* V2MoRh intermetallic (space group P4/mmm): r²SCAN hyperbolic spectral bandwidth Δ(ħω) 0.00 eV, interband ε_2 averaged over 800–2500 nm 60
* ZrCo3P2 (zirconium cobalt phosphide) (space group C2/m): r²SCAN total magnetic moment per atom 0.13 Bohr magnetons per atom
* HgZn6Se7 (mercury zinc selenide) (space group R3m): PBEsol lowest q = 0 optical phonon frequency ν_opt (minus sign if imaginary) 20.03 cm⁻¹
* EuMgCd (space group P-62m): r²SCAN D(E_F) 0.89 per eV per atom